Simulation summary

When hexagonal U2ScB6C3 (P6/mmm) is calculated with r2SCAN, the modulus of the boron nuclear quadrupole coupling e²Qq/h is 1.01 MHz, the highest B NQR frequency is 0.551 MHz, the principal EFG component Vzz at the C site is -2.23 ×10²¹ V/m² and the ηQ(C) is 0.78.
When orthorhombic Mg2CuGa (Cmcm) is calculated with r2SCAN, the modulus of the copper nuclear quadrupole coupling e²Qq/h is 21.4 MHz, the highest Cu NQR frequency is 11.5 MHz, the principal EFG component Vzz at the Ga site is -4.62 ×10²¹ V/m², the ηQ(Ga) is 0.77, the modulus of the gallium nuclear quadrupole coupling e²Qq/h is 19.1 MHz and the highest Ga NQR frequency is 10.5 MHz.
We ran r2SCAN on Na2ScInS4 (P2/m) and found that its modulus of the indium nuclear quadrupole coupling e²Qq/h is 47.6 MHz and its highest In NQR frequency is 7.82 MHz.
We ran r2SCAN+rVV10 on TlAg2ICl2 (P21/m) and found that its modulus of the iodine nuclear quadrupole coupling e²Qq/h is 493 MHz and its highest I NQR frequency is 146 MHz.
When InMo4S8 (F-43m) is calculated with r2SCAN, the modulus of the molybdenum nuclear quadrupole coupling e²Qq/h is 1.44 MHz and the highest Mo NQR frequency is 0.408 MHz.
We ran r2SCAN+rVV10 on monoclinic Cs2CaThS4 (P2/m) and found that its modulus of the thorium nuclear quadrupole coupling e²Qq/h is 1590 MHz and its highest Th NQR frequency is 442 MHz.
We ran r2SCAN+rVV10 on monoclinic La2NICl2 (C2/m) and found that its modulus of the iodine nuclear quadrupole coupling e²Qq/h is 82.5 MHz and its highest I NQR frequency is 24.6 MHz.
When tetragonal Ca2Rh4ZnSn3 (P-4m2) is calculated with r2SCAN, the modulus of the zinc nuclear quadrupole coupling e²Qq/h is 4.84 MHz and the highest Zn NQR frequency is 1.45 MHz.